| formula | symmetry | theory | remark | result |
|---|---|---|---|---|
| glassy Zn-In-W-O (cation ratio Zn:In:W = 67:17:16) | - | r2SCAN+rVV10 | a learned potential made the glass | density 6.232 g/cm³; Young's modulus 76.820 GPa; mean coordination of the cations 4.659; mean bond length 1.999 Å; formation energy -1.781 eV/atom |
| KTiHF6 | P1 | r2SCAN meta-GGA | - | energy above hull 30 meV/atom; cohesive energy 4.60 eV/atom; density 2.58 g/cm³ |